First-principles data

1. omega-WB₂: r2SCAN+D4 formation energy -0.36 eV per atom
2. ordered WSe₀.₅S₁.₅ (P6₃/mmc): r2SCAN+D4 formation energy -0.84 eV per atom
3. Nb5Sn4 (I4/m): DFT (LDA) formation energy -0.04 eV per atom
4. YbIrIn5 (P4/mmm): LAK formation energy -0.45 eV per atom
5. NbCoGa₂ (P4/mmm): DFT (r2SCAN) formation energy -0.26 eV per atom
6. Ruddlesden–Popper Sr₃Ti₂O₇ (I4/mmm): r2SCAN+D3 formation energy -3.45 eV per atom
7. LiSrSi2 (Pnma): DFT (r2SCAN) formation energy -0.47 eV per atom
8. Nb₃Ru₄Ge₄ (Immm): SevenNet-l3i5 (machine-learned potential) (remark: doubtful: it relaxed to a cell whose proportions differ from the given one's by over 8%) formation energy -0.29 eV per atom
9. orthorhombic LaYO₃ (Pnma): DFT (r2SCAN) formation energy -3.76 eV per atom
10. C₁₈H₂₈CuF₂N₄O₆ (P1̄): r2SCAN+rVV10 formation energy -0.42 eV per atom
11. vacancy-ordered double perovskite Rb₂SnBr₆: DFT-PBEsol formation energy -1.38 eV per atom
12. Hf₆MnSe₂ (P6̄2m): DFT (r2SCAN) formation energy -0.54 eV per atom
13. ordered Sn₀.₅Ge₀.₅Te (R3m): DFT (r2SCAN) formation energy -0.16 eV per atom
14. TiWNi₂Zn₂ (P3̄m1): AM05 formation energy -0.16 eV per atom
15. RbAgMnCl₅ (C2/c): r2SCAN+U+rVV10 formation energy -1.35 eV per atom
16. Bi₃AsS₃ (R3m): r2SCAN+D4 formation energy -0.26 eV per atom